Ca3VN3 in Cmcm, orthorhombic by DFT-r2SCAN => lowest optical phonon frequency at Γ (imaginary shown as negative) 62.42 cm⁻¹, mean κ_lat (T = 300 K) 8.359 W/(m·K), isotopically pure lattice thermal conductivity κ_pure at room temperature, averaged over x, y and z 8.438 W/(m·K)
trigonal BaSi2 in P-3m1, at 2 GPa by DFT-r2SCAN (remark: doubtful) => ⟨vF⟩ 5.764 10⁵ m/s
Y3Au3Sb4 in I-43d, cubic, V_{Au} defect by DFT-HSE06 => (0/−1) defect level above the top of the valence band 0.01 eV, (0/−1) defect level below the bottom of the conduction band 0.96 eV
Ge(100) [Fd-3m] on a ZnSnAs2(100) [I-42d] substrate, lattice match 3 by DFT-HSE06 (remark: this method missed its lab check) => valence-band edge of the film above that of the substrate 0.12 eV, conduction-band edge of the film above that of the substrate 0.18 eV
Pt(111) [Fm-3m]/TaB(001) [Cmcm] junction, lattice match 4 by r2SCAN+rVV10 => W_sep 5.34 J/m2, minimum distance across the interface d_min 2.08 Å, contact potential difference V_CPD 2.07 eV
RuCu8 in I4/mmm by DFT-r2SCAN => electronic density of states near the Fermi level (within about 0.2 eV) 0.635 states/eV per atom
SnF4 in I41/a, at 600 K by DFT-r2SCAN => 50% quantile of the κL-weighted phonon frequency distribution for a 100 nm grain size 56 cm⁻¹, 90% quantile of the κL-weighted phonon frequency distribution for a 100 nm grain size 213 cm⁻¹
TaNi4Zn3 in P4/mmm, tetragonal by DFT-r2SCAN => Vzz(Ta) -4.68 ×10²¹ V/m², Ta quadrupolar asymmetry parameter ηQ 0.00, magnitude of the Ta quadrupole coupling constant 358 MHz, highest Ta NQR frequency 76.8 MHz
FrY3F10 in Fm-3m, cubic by r2SCAN shifted to the HSE06 gap => long-wavelength refractive index 1.57, optical dielectric constant 2.46, refractive index at 589 nm 1.58, Abbe's number 94, direct absorption onset at α = 1 μm⁻¹ 9.21 eV, calculated optical absorption onset relative to Eg 0.07 eV
TaCoP in P2_1/m, monoclinic by DFT-r2SCAN => total spin magnetic moment with spin-orbit coupling 0.10 μB per formula unit
Ca3Ta3WN8 in R-3m, rhombohedral by DFT-r2SCAN => real part of the dielectric function at 633 nm 5.6, Im(ε) at 633 nm 1.6
NaCuC2 in P4/mmm, tetragonal by DFT-r2SCAN (remark: doubtful) => relative permittivity εr (electronic contribution, averaged over directions) 4.547, static refractive index n(0) averaged over directions 2.132
larsenite (PbZnSiO4) by DFT-HSE06 => calculated minimum vertical gap between the valence and conduction bands 4.64 eV, calculated band gap including spin-orbit coupling 4.06 eV, calculated spin-orbit-corrected direct band-gap energy 4.42 eV
InGaS3 in P6_1, hexagonal by DFT-r2SCAN => static dielectric constant ε0 9.6
amorphous Si81K13Ti6 oxide by r2SCAN+rVV10 (remark: a learned potential made the glass; the cells have voids) => mass density (ρ) 2.32 g/cm^3
aragonite-type strontium carbonate by PBE+D3 => ΔEf -2.36 eV per atom [experiment: formation enthalpy = -2.525 eV/atom (strontianite, 298 K)]